Simulation summary

formula & symmetry & method & result \\
\hline
GeSc2Te4 & I-4m2 & DFT-r2SCAN & unit-cell volume (14 atoms) 409.2 Å³ \\
ScNi3B2 & P6/mmm & DFT-HSE06 & unit-cell volume 61.62 Å³; number of atoms in the cell 6 \\
BaGe(BO3)2 & R-3 & DFT-PBE & unit-cell volume (hexagonal axes) 363.3 Å³; number of formula units Z 3; volume per atom 12.11 Å³ \\
cubic Laves phase ScAl2 & - & DFT-PBE & unit-cell volume 436.3 Å³; number of atoms in the cell 24 \\
Cr2N & I4_1/amd & DFT-r2SCAN & unit-cell volume 111.9 Å³; number of formula units Z 4 \\
HgNp2Cl6 & C2/m & r²SCAN+rVV10 & unit-cell volume (Z = 2) 585.5 Å³; volume per atom 32.53 Å³ \\
ZrZnGa2 & P4/mmm & DFT-r2SCAN & unit-cell volume 66.08 Å³; number of formula units Z 1 \\
Ca3Zn4As4 & Immm & PET-OMAD-S (machine-learned potential) & unit-cell volume 440.3 Å³; number of atoms in the cell 22 \\
In3AlGa2S3Se3 & Cm & rVV10 & unit-cell volume (Z = 2) 633.1 Å³ \\
ScIn3AlN5 & Imm2 & DFT-PBEsol & unit-cell volume 282.0 Å³; number of atoms in the cell 20 \\
Rh2AlIn & P-3m1 & DFT-PBEsol & unit-cell volume 177.1 Å³; number of formula units Z 3 \\
WPI & P-6m2 & PBE+D3(BJ) & unit-cell volume 118.1 Å³; number of formula units Z 2 \\